Calculated properties

Compound, Symmetry, Functional, Result
Cu8Ga, I4/mmm, HSE06, unit cell volume (18 atoms) 220.9 Å³; volume per atom 12.27 Å³
monoclinic NaLiNb₂Br₁₂, Pc, PBE+D3(BJ), unit cell volume 919.1 Å³; number of atoms in the cell 32
monoclinic Ca₂NiTiO₅, P2₁/m, r²SCAN+rVV10, volume of the unit cell 207.5 Å³; number of atoms in the cell 18
cubic PbZrO3, Pm-3m, MS2, unit cell volume (5 atoms) 71.21 Å³
tetragonal TbAgTe₂, P4̄2₁m, r²SCANh, cell volume (8 atoms) 241.0 Å³
In5AlP5As, P3m1, r2SCAN, conventional cell volume (Z = 1) 302.9 Å³
triclinic SiAsS, P1̄, HSE06+D3, volume of the unit cell 143.6 Å³; number of formula units Z 2
rhombohedral LuMg₂Cr₃S₈, R3̄m, r2SCAN, unit cell volume (hexagonal axes) 838.7 Å³; number of formula units Z 3
TaNbC2, P-6, PET-OMAD-S (machine-learned potential), conventional cell volume (12 atoms) 143.8 Å³
rhombohedral NiCu₅, R32, OFR2, "unit cell volume (hexagonal axes, 18 atoms) 200.3 Å³"
monoclinic Hf₂Zr₃Fe₂, C2/m, r2SCAN, unit cell volume (14 atoms) 271.0 Å³
rhombohedral BeZn₆Se₇, R3m, PET-OMat-S (machine-learned potential), volume of the conventional unit cell (hexagonal axes) 954.5 Å³; number of formula units Z 3
tetragonal GeSiC₂, P4̄m2, PBE, volume of the conventional unit cell 45.69 Å³; number of atoms in the cell 4
orthorhombic Sc₂MoO₆, Pbcn, r2SCAN, volume of the unit cell (36 atoms) 418.3 Å³
monoclinic Sc₂SnS₄, C2/m, r²SCAN+SOC, unit cell volume 329.1 Å³; number of atoms in the cell 14
monoclinic Ag₂NiSn, Pm, PBE, volume of the unit cell (8 atoms) 139.9 Å³
monoclinic AuNiS₂, P2/c, HSE06, unit cell volume (Z = 2) 136.0 Å³
K2PtSn2, Cmmm, r²SCAN+rVV10, conventional cell volume 300.7 Å³; number of formula units Z 2
tetragonal AgCd₂InSe₄, I4̄2m, r²SCAN+rVV10, cell volume V 448.0 Å³; number of atoms in the cell 16; volume per atom 28.00 Å³
monoclinic Au₅Zn₂Al₂, C2/m, PET-OMAD-S (machine-learned potential), unit-cell volume (Z = 2) 294.9 Å³
monoclinic Ga₃AlP₃As, Cm, PBEsol, cell volume 332.6 Å³; number of formula units Z 2
orthorhombic Mn₃Ga₂Al, Cmmm, PET-OMat-S (machine-learned potential), unit cell volume 159.5 Å³; number of formula units Z 2
rhombohedral CaLa₂VO₆, R3̄, LC-ωPBE, "volume of the conventional unit cell (hexagonal axes, Z = 3) 395.1 Å³"
CaPb2, R-3m, r2SCAN, unit-cell volume (hexagonal axes) 305.8 Å³; number of atoms in the cell 9